Simulation summary

Crystal, Symmetry, System, Method, Remark, Result
Mg4RuPtSi2, P-6m2, -, r2SCAN, -, calculated band gap Eg 0.0 eV
Mg5In6Sn, Immm, -, r2SCAN, -, "ħω_p (intraband, unscreened) 7.35 eV; smallest eigenvalue of the unscreened plasma frequency tensor 6.61 eV; first (lowest) plasmon energy 11.65 eV; plasmonic FOM (−Re ε/Im ε) at 633 nm 1.8; solar absorptivity of the opaque material 14 %; T_vis of a 10 nm film 14 %"
K2Cu2TeO6, C2/m, -, r2SCAN+U, -, absolute value of the spin moment μS at the Cu site (SOC included) 0.68 μ_B
yttrium molybdate, P-421m, "Cl incorporated on the O sublattice (ClO), Wyckoff site 8f, x = 0.04, y = 0.81, z = 0.1, optimal growth conditions for forming this defect", r2SCAN with HSE06 band edges, -, formation energy (EF = Eg/2) 0.49 eV
LiGaW2O8, P2/c, -, r2SCAN, -, average on-site force constant of Li 36 N/m; average on-site force constant of Ga 241 N/m; average on-site force constant of W 768 N/m; average on-site force constant of O 273 N/m
TiSbS4, P2/m, -, r2SCAN+rVV10, -, density of states at the Fermi energy including spin-orbit interaction 0.39 per eV per atom
HfRh2Co, P4/mmm, -, HSE06, -, lowest zone-centre optic mode frequency (negative when imaginary) 136.2 1/cm
La2MnNi9, Cmmm, -, r2SCAN, -, product of resistivity and electron mean free path along the least favourable axis 17.3 ×10⁻¹⁶ Ω m²; spin polarization of the current 27 %
ordered Ni3Te1.5Se0.5, R3, using the Pd6Te3Se cell parameters, PBEsol, -, lowest zone-centre optic mode frequency (negative when imaginary) 73.83 1/cm
Sr3CoO6, C2/m, using the Ba3CoO6 cell parameters, SevenNet-0 (machine-learned potential), -, lowest zone-centre optic mode frequency (negative when imaginary) 38.98 1/cm
Rh6IrCu, P4/mmm, -, r2SCAN, -, G-modulus 140 GPa; tensile modulus 358 GPa; Poisson ratio 0.28; D_calc 13.4 g/cc; bulk modulus 273 GPa; universal elastic anisotropy index 0.28
SrLa2WO7, P21/c, holes, r2SCAN + spin-orbit coupling, "The holes are so heavy that they may hop rather than move in bands, which the calculation assumes", Seebeck coefficient S at T = 600 K and doping concentration 1e+18 cm⁻³ 785 μV/K; Seebeck coefficient S at T = 600 K and doping concentration 1e+19 cm⁻³ 586 μV/K; Seebeck coefficient S at T = 600 K and doping concentration 1e+20 cm⁻³ 388 μV/K; Seebeck coefficient S at T = 600 K and doping concentration 1e+21 cm⁻³ 192 μV/K
ordered Al0.25Ga0.75P0.5As0.25Sb0.25, Pmm2, -, GFN1-xTB (tight binding), -, polycrystalline P-wave velocity 4.953 km/s; aggregate shear-wave velocity VS 2.690 km/s; elastic-constant Debye temperature TD 311.0 K
1T-zirconium disulfide, -, electrons, r2SCAN + spin-orbit coupling, "The undoped crystal's own electrons and holes change the coefficient by 10 μV/K or more up to 10¹⁸ per cm³ at 900 K, and the second set's often at heavier doping and lower temperature too. Those values hang on the gap, and on giving electrons and holes the same relaxation time. r2SCAN usually makes a gap too narrow. HSE06 gives these bands a gap of 1.66 eV", Seebeck coefficient S at T = 900 K and doping concentration 1e+18 cm⁻³ -681 μV/K; Seebeck coefficient S at T = 900 K and doping concentration 1e+19 cm⁻³ -563 μV/K; Seebeck coefficient S at T = 900 K and doping concentration 1e+20 cm⁻³ -367 μV/K; Seebeck coefficient S at T = 900 K and doping concentration 1e+21 cm⁻³ -183 μV/K
IrPd3Ni, Cm, -, MACE-MPA-0 (machine-learned potential), -, VRH shear modulus G 71.09 GPa; E_Hill 190.0 GPa; ν_VRH 0.336; polycrystalline P-wave velocity 4.668 km/s; aggregate shear-wave velocity VS 2.320 km/s; elastic-constant Debye temperature TD 319.1 K
Bi2Te2O7, C2/m, -, r2SCAN, -, first-neighbor distance r(Te–O) 1.90 Å; first-neighbor distance r(Bi–O) 2.20 Å
SrMgCu10, Pmmm, -, r2SCAN, -, principal EFG component Vzz at the Sr site 5.44 ×10²¹ V/m²; strontium electric field gradient (EFG) asymmetry parameter 0.10; magnitude of CQ(Sr) 40.1 MHz; max. NQR freq. (Sr) 6.68 MHz; principal EFG component Vzz at the Mg site 1.73 ×10²¹ V/m²; magnesium electric field gradient (EFG) asymmetry parameter 0.12
Co8Al, I4/mmm, "(100)-oriented surface, slab thickness = 11.1 Å", MEAM (force field), -, specific surface energy 2.1 J/m2
Cu3Au2, Immm, -, r2SCAN, -, product of resistivity and electron mean free path along the least favourable axis 9.74 ×10⁻¹⁶ Ω m²
Ca2IrO4, I41/acd, -, r2SCAN, -, log-log slope of magnetic moment versus volume 0.20; bulk modulus 157 GPa
InGaAl4N3P3, Cm, -, SevenNet-l3i5 (machine-learned potential), -, lowest zone-centre optic mode frequency (negative when imaginary) 78.51 1/cm
Nb2Mn3Ni, P63/mmc, -, r2SCAN, -, magnetic moment 0.0 μB/atom
Ac2CdTcO6, C2/m, -, r2SCAN, -, average electron effective mass 2.80 mₑ
Sr3La3ScSe8, R-3m, -, r2SCAN+rVV10, -, real part ε1 of the complex permittivity for 633 nm light 3.7; imaginary relative permittivity (2nk) at 633 nm 1.4